Simulation summary

With r2SCAN+rVV10, we obtain for RbSrBrCl2 (P4/mbm, #127) a quadrupole coupling size (Sr) of 22.4 MHz, a highest NQR line (Sr) of 3.73 MHz, a field gradient Vzz (Br) of 2.66 ×10²¹ V/m², a field gradient's asymmetry (Br) of 0.00, a quadrupole coupling size (Br) of 19.8 MHz and a highest NQR line (Br) of 9.91 MHz. Calculations on YBi3O6 (R-3) with r2SCAN shifted to the HSE06 gap yield a refractive index at 589 nm (across c) of 2.37 and a refractive index at 589 nm (along c) of 2.28. Calculations on a nitrogen monovacancy in cadmium germanium nitride (I-42d, #122) with DD-RSH-CAM (remark: further charges may be stable) yield a transition level above valence band (+3/+1) of 0.90 eV, a transition level below conduction band (+3/+1) of 1.34 eV, a transition level above valence band (+1/0) of 2.23 eV and a transition level below conduction band (+1/0) of 0.02 eV. Calculations on Lu3ScO6 (R-3, #148) with r2SCAN yield a hole mass (harmonic mean over directions) of 1.601 m_e. With r2SCAN+rVV10 shifted to the HSE06 gap, we obtain for CsErSe2 (R-3m, #166) a refractive index at 589 nm (across c) of 2.46 and a refractive index at 589 nm (along c) of 2.37. With HSE06, we obtain for BaLaGa3O7 (Cmm2, #35) a calculated band gap of 5.12 eV. With r2SCAN, we obtain for Ba3Cu4Si4 (C2/m, #12) a states at the Fermi level of 0.56 per eV per atom. With LDA, we obtain for B1 zinc oxide (-1% [001] uniaxial strain) a lowest optical phonon at the zone centre (negative if imaginary) of 229.3 cm⁻¹. Calculations on 1L Sb2Te3 in contact with PdTe2 with r2SCAN+rVV10 with HSE06 band edges (remark: this method failed a lab check: a barrier's change between two contacts, against spectra) yield an electron barrier of 0.0971 eV and a hole barrier of 0.637 eV. With r2SCAN, we obtain for KAu3In4 (P4/mmm, #123) a calculated band gap with spin-orbit coupling of 0.00 eV. With r2SCAN with HSE06 band edges, we obtain for a magnesium-on-zinc antisite defect in ordered Mg0.5Zn0.5Se0.5S0.5 (R3m, #160) (growth conditions giving the lowest defect formation energy) a formation energy with Fermi level in mid gap of 0.03 eV. Calculations on Ba5Ag (P4/mmm, #123) with r2SCAN+SOC yield a volume of 54.6 Å³/atom.